Calculations on trigonal Cd2STe (space group P3m1) with Stillinger-Weber (force field) yield a unit cell volume of 116.5 Å³ and a number of atoms in the cell of 4.

With r2SCAN+rVV10, we obtain for tetragonal NbBi4 (space group P4/mcc) a unit cell volume of 298.6 Å³ and a number of atoms in the cell of 10.

With r2SCAN+rVV10, we obtain for Na2PO3 (space group P-31m) a volume of the unit cell of 140.8 Å³ and a number of atoms in the cell of 12.

With SevenNet-0 (machine-learned potential), we obtain for hexagonal W3V2C5 (space group P-6m2) a unit cell volume of 100.5 Å³ and a number of atoms in the cell of 10.

With PET-OMat-S (machine-learned potential), we obtain for monoclinic Y2ScInN4 (space group P2/m) a unit cell volume (8 atoms) of 108.1 Å³.

Calculations on monoclinic TlMgSbS3 (space group P2_1/m) with r2SCAN+rVV10 yield a unit cell volume of 318.2 Å³ and a number of atoms in the cell of 12.

Calculations on rhombohedral Au3InSn3 (space group R-3) with HSE06 yield a unit cell volume (hexagonal axes) of 1052 Å³ and a number of formula units Z of 6.

With r2SCAN, we obtain for cubic ScZrIrCu (space group F-43m) a unit-cell volume (16 atoms) of 275.4 Å³.

With r2SCAN, we obtain for tetragonal In2AsBi (space group I-42d) a unit-cell volume (16 atoms) of 530.1 Å³.

Calculations on monoclinic NaLi2BiO4 (space group P2/c) with r2SCAN yield a conventional cell volume of 209.0 Å³ and a number of formula units Z of 2.

Calculations on HfVCN (space group P-6m2) with r2SCAN yield a cell volume V of 82.68 Å³ and a number of formula units Z of 2.

With optB86b-vdW, we obtain for rhombohedral AsTe2 (space group R-3m) a volume of the unit cell (hexagonal axes) of 499.8 Å³ and a number of formula units Z of 6.

Calculations on L10 NiFe (space group P4/mmm) with LDA yield a conventional cell volume (Z = 1) of 20.63 Å³.

Calculations on Li2BiTaO6 (space group P2/c) with r2SCAN+rVV10 yield a cell volume V (Z = 2) of 229.2 Å³.

With PET-OMAD-S (machine-learned potential), we obtain for tetragonal Ti2PdZn (space group P4/mmm) (remark: doubtful: it relaxed to a cell whose proportions differ from the given one's by over 8%) a unit cell volume of 60.31 Å³ and a number of formula units Z of 1.

With r2SCAN+D3(BJ), we obtain for Ruddlesden–Popper Sr4Ti3O10 a unit cell volume of 424.9 Å³ and a number of atoms in the cell of 34.

With PBEsol, we obtain for orthorhombic RuRhPtAl3 (space group Amm2) a unit cell volume of 161.0 Å³ and a number of formula units Z of 2.

Calculations on monoclinic CdBrCl (space group P2_1/c) with r2SCAN+rVV10 yield a cell volume V of 322.1 Å³, a number of atoms in the cell of 12 and a volume per atom of 26.84 Å³.

With r2SCAN, we obtain for orthorhombic Fe5Sn3 (space group Cmcm) a unit cell volume (32 atoms) of 496.3 Å³.

Calculations on Y4AuTe2Se (space group P2/m) with r2SCAN+rVV10 yield a cell volume (Z = 1) of 216.5 Å³.

With r2SCAN, we obtain for monoclinic Ga11Si36C36BiN12 (space group Cm) a volume of the conventional unit cell of 2047 Å³ and a number of atoms in the cell of 192.

With SOGGA, we obtain for Ba2Br5 (space group Ibam) a conventional cell volume of 862.7 Å³ and a number of atoms in the cell of 28.

Calculations on rock-salt lead monoselenide (space group Fm-3m) with r2SCAN+rVV10 yield a volume of the conventional unit cell (Z = 4) of 231.8 Å³.

With PBEsol, we obtain for rhombohedral In2Al3NSb4 (space group R3m) a unit cell volume (hexagonal axes) of 817.5 Å³ and a number of atoms in the cell of 30.

Calculations on monoclinic RbTlPbO3 (space group P2_1/m) with r2SCAN yield a unit cell volume (Z = 2) of 252.7 Å³.

Calculations on rhombohedral TiSn2Te6 (space group R-3) with rev-vdW-DF2 yield a conventional cell volume (hexagonal axes, 27 atoms) of 816.6 Å³.

Calculations on hexagonal ZrTaAlC (space group P6_3mc) with revTPSS yield a conventional cell volume of 123.9 Å³ and a number of atoms in the cell of 8.

Calculations on orthorhombic InGa2AlP4 (space group Amm2) with LDA yield a volume of the unit cell of 336.5 Å³ and a number of atoms in the cell of 16.

With r2SCAN, we obtain for tetragonal Lu2TaO4(AsO4) (space group I-4m2) a unit cell volume of 322.1 Å³ and a number of formula units Z of 2.

With r2SCAN, we obtain for hexagonal ZrPd3 (space group P6_3/mmc) a conventional cell volume (Z = 2) of 128.2 Å³.

With AM05, we obtain for orthorhombic Tl2Cu2SnS4 (space group Ibam) a conventional cell volume of 807.1 Å³ and a number of atoms in the cell of 36.

With MACE-MPA-0 (machine-learned potential), we obtain for Ga4AlSb5 (space group I-4) a cell volume of 596.3 Å³ and a number of atoms in the cell of 20.